V$_{5}$WSi$_{2}$ in P-4m2, spin-orbit: if heavy | Eliashberg theory (on r2SCAN's linear response, with PBEsol's spin-orbit correction) | coherence length ξ of the defect-free superconductor from r2SCAN, with any correction for spin-orbit interaction 10 nm | relative width of the superconducting gap distribution on the Fermi surface in r2SCAN, with any spin-orbit coupling correction 30 % | λ × mean-squared phonon energy from r2SCAN (SOC correction included, if any) 656 meV²